Computed values

Within HSE06+D3(BJ), Br4KOOs (#12) is found to have a density of states within about 0.2 eV of the Fermi energy of 0.066 states/eV per atom, a spin polarization ratio near the Fermi energy of 81.26 % and a largest local magnetic moment (spin contribution) of 0.419 μB.
Within r2SCAN with HSE06 band edges, the interface between Ni5Ga3 and c-BN(001) (remark: this method failed its lab check) is found to have a barrier height ΦBn of 3.07 eV and a barrier height ΦBp of 2.71 eV.
BaTe2Tl2 (#166) was studied in r2SCAN+rVV10, where its splitting of the top two valence bands equals 0.87 eV.
Within r2SCAN+U, CuO21P6Ta2 (#14) is found to have a calculated bandgap energy of 2.76 eV.
Within r2SCAN+rVV10, the V(110)/Ca2Ge(011) interface is found to have a minimum interfacial distance of 2.56 Å and an interface dipole potential of 2.56 eV.
Within r2SCAN meta-GGA, a random mixed crystal of SrAg0.75Cu0.25As (#194) is found to have a heat of formation of -0.92 eV atom⁻¹.
Within r2SCAN meta-GGA, Ag5InLa6 (#65) is found to have an imaginary part of the dielectric constant due to interband transitions at 3 eV of 8.0 and an imaginary part of the dielectric constant due to interband transitions at 5 eV of 6.9.
B2CaH8O8 (#2) was studied in r2SCAN+rVV10, where its electron affinity EEA of the free-standing monolayer equals 1.45 eV, its geometric thickness of one layer (without vdW radii) equals 6.25 Å, its centre-to-centre layer separation in the crystal equals 6.10 Å and its closest interlayer contact distance equals 1.70 Å.